1. alpha-manganese monoselenide (Fm$\bar{3}$m): r²SCAN unit cell volume (8 atoms) 159.4 Å³, volume per atom 19.93 Å³